crystal & space group & system & method & remark & result \\
\hline
orthorhombic ZrAgBaF$_7$ & Pnma, orthorhombic & - & DFT-r2SCAN & - & mean Bader basin volume V$_{Bader}$ of Ag 18.5 Å3; mean Bader basin volume V$_{Bader}$ of Ba 23.2 Å3; mean Bader basin volume V$_{Bader}$ of Zr 9.6 Å3; mean Bader basin volume V$_{Bader}$ of F 13.6 Å3 \\
tetragonal GaLaSrO$_4$ & I4mm, tetragonal & at 300 K & DFT-r2SCAN & - & a-axis lattice thermal conductivity 4.1 W/(m·K); κ$_L$ along b 4.1 W/(m·K); c-axis phonon thermal conductivity k$_{ph}$ 4.0 W/(m·K) \\
orthorhombic SnHgEuS$_4$ & Ama2, orthorhombic & silver substituting for mercury (Ag$_{\mathrm{Hg}}$), 1 in 4 & DFT-r2SCAN & - & density of electronic states g(E) within roughly 0.4 eV on either side of the Fermi level 0.713 states/eV per atom; spin polarisation of the electronic states near the Fermi level 99.86 %; total spin magnetic moment of the cell 27 μ_B; largest local magnetic moment (spin contribution) 6.733 μ_B \\
VIr & Cmmm & - & DFT-r2SCAN & - & electronic density of states at the Fermi level N(E$_F$) 0.55 per eV per atom \\
hexagonal InZr$_4$N$_3$ & P6$_3$/mmc, hexagonal & oxygen substituting for nitrogen (O$_{\mathrm{N}}$) (site 2 of 2), 1 in 18 & DFT-HSE06 & - & density of electronic states g(E) within roughly 0.4 eV on either side of the Fermi level 0.252 states/eV per atom \\
trigonal NpNaRbBr$_6$ & P$\bar{3}$1c, trigonal & - & r2SCAN+U & - & number of electrons in occupied 4p states per Rb atom 6.0; barycentre of the filled part of the Rb 4p band referenced to the valence band edge E$_v$ -9.08 eV; number of electrons in occupied 6d states per Np atom 2.2; number of electrons in occupied 5f states per Np atom 3.8; barycentre of the filled part of the Np 5f band referenced to the valence band edge E$_v$ -0.87 eV; number of electrons in occupied 4p states per Br atom 5.4 \\
triclinic Ge$_2$SeS & P$\bar{1}$, triclinic & - & r2SCAN+rVV10 & - & B$_0$ 29 GPa \\
tetragonal NbO$_2$ & I4$_1$/a, tetragonal & - & r2SCAN with spin–orbit coupling & The undoped crystal's own electrons and holes change the coefficient by 10 μV/K or more up to 10¹⁹ per cm³ at 600 K and up to 10²⁰ at 900 K, and the second set's often at heavier doping and lower temperature too. Those values, of which some even have their sign reversed, hang on the gap, and on giving electrons and holes the same relaxation time. r2SCAN usually makes a gap too narrow. HSE06 gives these bands a gap of 1.27 eV & thermoelectric power of the undoped crystal at 300 K with density-of-states scattering -813 μV/K; thermoelectric power of the undoped crystal at 600 K with density-of-states scattering -433 μV/K; thermoelectric power of the undoped crystal at 900 K with density-of-states scattering -310 μV/K \\
monoclinic Sb$_2$TeS$_2$ & C2/m, monoclinic & - & r2SCAN+rVV10 & - & thermal-conductivity-weighted median phonon mean free path at 300 K from r2SCAN BTE calculations 8.1 nm; direction-averaged phonon thermal conductivity of the isotopically pure crystal at 300 K from the Boltzmann transport equation with r2SCAN 1.04 W/(m·K); proportion of heat-carrying phonon scattering due to four-phonon interactions in an r2SCAN BTE calculation at 300 K 19.5 %; max. principal κ$_L$ (300 K, BTE, r2SCAN) 2.00 W/(m·K) \\
Pt2AgAu & P2/m & - & DFT-r2SCAN & - & density of electronic states g(E) within roughly 0.2 eV on either side of the Fermi level 0.442 states/eV per atom; Fermi-surface average of v$_F$ 6.928 10⁵ m/s \\
YPd2Sn & Fm-3m & - & DFT-r2SCAN & - & pressure shift rate of the highest-frequency vibrational mode 2.8 cm-1/GPa; Grüneisen parameter of the highest-frequency mode 1.94; lowest Grüneisen parameter among modes from 50 cm-1 upward 1.94; elastic bulk modulus 119 GPa \\
Sn2SeTe & Pmn21 & +1.6% uniaxial strain along [100] & GW (G₀W₀@HSE06) & - & computed minimum direct band gap 1.098 eV \\